Calculated properties

cubic nickel chlorate in Pa-3, no. 205
functional: r2SCAN+U
net spin moment: 0.00 μ_B/atom